Simulation summary

We ran PBEsol+SOC on RuPt7 (Fm-3m, cubic) (remark: doubtful: it includes the strain energy of another functional's geometry) and found that its formation energy per atom is 0.0 eV/atom. We ran DFT-r2SCAN on BaSr3Zn8 (P3m1, trigonal) and found that its cell volume per atom is 23 Å3/atom. When LaMg3Al2 (Immm, orthorhombic) is calculated with DFT-r2SCAN, the average partial charge on lanthanum by Bader partitioning is 1.14 e and the average partial charge on magnesium by Bader partitioning is 1.29 e. We ran DFT-r2SCAN on K2YbBe2F8 (R-3m) and found that its formation energy per atom is -3.5 eV/atom. We ran PET-OMat-S+D3(BJ) (machine-learned potential) on Sn4SO7 (R3) (+1.5% shear strain between [0001] and [1-100]) and found that its ΔE vs. the undeformed cell is 0.679 meV/atom and its shear stress is 1.182 GPa. When the KO (010)/tetragonal BaTiO3 (100) interface is calculated with r2SCAN+rVV10 with HSE06 band edges, the band offset VBM(KO) − VBM(BaTiO3) is 0.646 eV and the band offset CBM(KO) − CBM(BaTiO3) is 1.60 eV. When CaS (100) with a SrBiO3 (010) overlayer is calculated with r2SCAN+rVV10, the W_sep is 0.901 J/m^2, the smallest cross-interface atomic separation is 1.68 Å and the potential step due to the interface dipole is 0.230 eV. We ran r2SCAN+rVV10 with HSE06 band edges on Fm-3m CaO(100) on Fm-3m BaSe(100) and found that its band offset VBM(CaO) − VBM(BaSe) is -1.17 eV and its band offset CBM(CaO) − CBM(BaSe) is 1.47 eV. We ran DFT-PBEsol on YRh2Pt (C2/m, monoclinic) and found that its mean density of states in a window of roughly ±0.4 eV centred on E_F is 0.680 states/eV per atom. We ran r2SCAN+rVV10 on Ce(SO4)2·4H2O (Fddd, orthorhombic) (remark: One compound that might be among its lowest competing phases, Ce2(SO4)3·4H2O (space group P2_1/c, with 116 atoms in its primitive cell), went uncalculated, so the energy above the hull may be too low) and found that its E above hull is 0.0 meV/atom. When a Vac_W center in Tb3WO6(BO3) (P6_3, hexagonal) is calculated with DFT-HSE06 (remark: further charges may be stable; 4f levels left out), the (4+/3+) transition level above the valence band is 0.15 eV, the (4+/3+) transition level below the conduction band is 4.71 eV, the (2-/4-) transition level above the valence band is 3.25 eV and the (2-/4-) transition level below the conduction band is 1.61 eV. We ran DFT-r2SCAN on BaAu5In2 (Immm, orthorhombic) and found that its perceptual lightness L* is 86, its CIELAB red-green coordinate a* is -3, its CIELAB b* (+ yellow, − blue) is 2 and its C*_ab is 3. We ran r2SCAN+SOC on holes in Cd4TeSe3 (R3m, rhombohedral) (remark: The undoped crystal's own electrons and holes change the coefficient by 10 μV/K or more up to 10¹⁹ per cm³ at 600 K and up to 10¹⁹ at 900 K, and the second set's often at heavier doping and lower temperature too. Those values, of which some even have their sign reversed, hang on the gap, and on giving electrons and holes the same relaxation time. r2SCAN usually makes a gap too narrow. HSE06 gives these bands a gap of 0.63 eV) and found that its maximum S²σ/τ at 300 K is 3.3 ×10¹⁰ W/(m K² s), its maximum S²σ/τ at 600 K is 5.6 ×10¹⁰ W/(m K² s) and its maximum S²σ/τ at 900 K is 8.8 ×10¹⁰ W/(m K² s). When YBiTe3 (R3m, rhombohedral) is calculated with r2SCAN+rVV10 and r2SCAN, the maximum longitudinal piezoelectric stress coefficient is 0.94 C/m2, the max. longitudinal piezo coefficient d is 19.6 pC/N, the largest shear component of the piezoelectric strain tensor is 21.4 pC/N, the hydrostatic piezoelectric strain coefficient (magnitude) is 23.4 pC/N, the maximum longitudinal piezoelectric voltage coefficient g_33* is 124 mV m/N and the highest electromechanical coupling constant K² (thickness mode) is 11.9 %. We ran r2SCAN+U+rVV10 on K3InCr2Cl9 (P-3m1, trigonal) and found that its n(K 3p) per atom summed over filled states is 6.0, its occupied K 3p band centre relative to E_F is -14.82 eV, its n(In 5s) per atom summed over filled states is 1.1, its occupied In 5s band centre relative to E_F is -4.86 eV, its n(In 5p) per atom summed over filled states is 1.2 and its n(Cr 3d) per atom summed over filled states is 4.7. When Y6MnSn2 (P-62m) is calculated with DFT-r2SCAN, the elastic stiffness C11 is 110 GPa, the elastic stiffness C12 is 27.8 GPa, the elastic stiffness C13 is 42.4 GPa, the elastic stiffness C33 is 70.1 GPa and the elastic stiffness C44 is 45.2 GPa.